With BEEF-vdW, on RPBE's structures, we obtain for the (001) surface of Na7O3(OH) in P4/nmm a H2O adsorption energy (BEEF-vdW) of -0.35 eV.